Calculated properties

| Compound | Symmetry | Functional | Result | experimental value |
|---|---|---|---|---|
| P13 Re6 | No. 148 | r2SCAN | modulus of elasticity in shear 112 GPa; Young's modulus of elasticity 280 GPa; Poisson's ratio ν 0.25; calculated density 8.49 g cm⁻³; bulk modulus under hydrostatic loading 185 GPa; universal anisotropic index 0.45 | - |
| Ag4 Ba1 Te3 | No. 63 | r2SCAN+rVV10 | modulus of elasticity in shear 11 GPa; Young's modulus of elasticity 30 GPa | - |
| Al1 C1 Hf2 | No. 166 | r2SCAN | modulus of elasticity in shear 101 GPa; Young's modulus of elasticity 244 GPa; Poisson's ratio ν 0.21; calculated density 9.95 g cm⁻³; bulk modulus under hydrostatic loading 140 GPa; universal anisotropic index 0.65 | Al1 C1 Hf2 (P63/mmc): density 9.94 g/cm³ (theoretical density from lattice parameters) |
| B1 Cu1 Se2 | No. 12 | r2SCAN | modulus of elasticity in shear 22.3 GPa; Young's modulus of elasticity 56.2 GPa; Poisson's ratio ν 0.26; calculated density 5.20 g cm⁻³; bulk modulus under hydrostatic loading 34.4 GPa; universal anisotropic index 1.5 | - |